Simulation summary

Within r2SCAN meta-GGA, gadolinium-155 Mössbauer spectra of Ni2Gd (Fd-3m) is found to have a Gd isomer shift relative to the SmPd3 source of -0.02 mm/s and a quadrupolar coupling constant at the Gd nucleus of 0.00 mm/s. Within r2SCAN meta-GGA, gadolinium-155 Mössbauer spectra of Gd2Ba2Si4O13 (C2/c) is found to have a Gd isomer shift relative to the SmPd3 source of 0.53 mm/s, a quadrupolar coupling constant at the Gd nucleus of 4.00 mm/s, an electric field gradient Vzz at Gd of 9.08 ×10²¹ V/m² and an asymmetry parameter of the electric field gradient at Gd of 0.80. Within r2SCAN meta-GGA, the 155Gd Mössbauer spectrum of GdRhZn (Pnma) is found to have a Gd isomer shift relative to the SmPd3 source of 0.16 mm/s, a quadrupolar coupling constant at the Gd nucleus of 2.45 mm/s, an electric field gradient Vzz at Gd of 5.57 ×10²¹ V/m² and an asymmetry parameter of the electric field gradient at Gd of 0.21. Within r2SCAN+rVV10, the 155Gd Mössbauer spectrum of GdSI (Pmmn) is found to have a Gd isomer shift relative to the SmPd3 source of 0.52 mm/s, a quadrupolar coupling constant at the Gd nucleus of 1.38 mm/s, an electric field gradient Vzz at Gd of 3.13 ×10²¹ V/m² and an asymmetry parameter of the electric field gradient at Gd of 0.11.